NaSn2(PO4)3 in R-3c, Tb on Na's site | r2SCAN with HSE06 band edges (remark: further charges may be stable) | zero-phonon energy for hole capture at a centre of charge 0: 2.68 eV | structural relaxation energy after a defect of charge 0 captures a hole: 1.39 eV | average phonon energy ⟨ħω⟩ for hole trapping at a defect of charge 0: 64 meV | ΔEb (classical, nonradiative hole capture, q = 0): 0.30 eV | emission maximum assuming radiative hole capture by a center of charge 0: 1.29 eV | photoluminescence linewidth at 300 K for recombination of a valence-band hole with the defect in charge state 0: 0.76 eV
K4Au2SbP in Amm2 | r2SCAN+rVV10 | cell volume per atom: 30 Å³ per atom
CdPdF6 in R-3, F vacancy | r2SCAN with HSE06 band edges | emission FWHM at 300 K for electron capture in charge state +1: 0.58 eV
Au5Cu3 in I4mm, at 8 GPa | DFT-HSE06 | cell volume per atom: 15 Å³ per atom
SrIr2Sn2 in I4/mmm | DFT-r2SCAN | mean atoms-in-molecules (AIM) charge on Sr: 1.42 e | mean atoms-in-molecules (AIM) charge on Ir: -0.98 e | mean atoms-in-molecules (AIM) charge on Sn: 0.27 e
BaFe2S4 in I422, start: r²SCAN | spin-polarised G0W0 from r2SCAN (with r2SCAN+U's spin-orbit coupling added) | Eg (r²SCAN+G₀W₀+SOC): 2.17 eV | CBM spin splitting (G0W0+SOC, r²SCAN starting point): 0.00 eV | onset of unoccupied d states measured from the conduction band bottom (G0W0+SOC, r2SCAN starting point): 0.00 eV
Cr5Ge3 in I4/mcm | revPBE+D3 | unit-cell parameter a: 9.198 angstrom | lattice parameter c: 4.638 angstrom [measured: a = 9.41, c = 4.78 Å (tetragonal)]
C7H5CuN6S in P21/c | DFT-HSE06 | calculated Eg^dir: 1.73 eV | calculated energy gap including spin-orbit interaction: 1.67 eV